{"formula": "RuOsSi2", "sg": "Fm-3m", "xc": "r2SCAN", "ΔEf [eV/atom]": -0.5}